{"compound": "Mn2FeNi6", "space_group": "C2/m", "method": "r2SCAN", "magnetic moment [μB/atom]": 1.62}
{"compound": "Ta4InAlC2", "space_group": "P-6m2", "method": "r2SCAN", "states at Fermi level with spin-orbit coupling [per eV per atom]": 0.43}
{"compound": "a-In35.1W3.1O61.8", "method": "r2SCAN", "remark": "a learned potential made the glass", "static dielectric constant": 17.949}
{"compound": "Ca3Mg4Pt4", "space_group": "Immm", "method": "r2SCAN", "formation energy [eV/atom]": -0.83}
{"compound": "Li10Zn8N9", "space_group": "P31m", "system": "(2-1-11) surface", "method": "r2SCAN", "surface energy [J/m2]": 0.90}
{"compound": "alpha-Zn2V2O7", "system": "Co_V", "method": "the study of a defect in HSE06 (with r2SCAN's lattice and size correction)", "defect's donor level by HSE06, below the conduction-band bottom [eV]": 3.87, "defect's acceptor level by HSE06, above the valence-band top [eV]": 1.09, "defect's deepest level by HSE06, from the nearer band edge [eV]": 1.43}
{"compound": "SiNF", "space_group": "Pmn21", "system": "(010) surface", "method": "r2SCAN+rVV10", "surface energy [J/m2]": 0.23}
{"compound": "Hf2Pt2AlSb", "space_group": "I-42d", "method": "r2SCAN", "bulk over shear modulus": 2.13, "longitudinal sound speed [km/s]": 4.51, "transverse sound speed [km/s]": 2.42, "mean sound speed [km/s]": 2.71, "Debye temperature [K]": 294, "minimum lattice thermal conductivity [W/(m K)]": 0.70}
{"compound": "Ca2NiPtGa", "space_group": "Imm2", "system": "at a pressure of 4.5 GPa", "method": "MACE-MPA-0 (machine-learned potential)", "lowest optical phonon at the zone centre (negative if imaginary) [cm⁻¹]": 93.79}
{"compound": "KCaP3O9", "space_group": "P-6c2", "method": "r2SCAN", "formation energy [eV/atom]": -2.63}
{"compound": "CuGeF4", "space_group": "C2/c", "system": "at 3 GPa", "method": "r2SCAN+rVV10", "magnetic moment [μB/atom]": 0.17}
{"compound": "ZrSn4S2Se8", "space_group": "Cm", "system": "atomically thin sheet, 1L", "method": "r2SCAN+D3(BJ)", "cleavage energy [J/m2]": 0.30}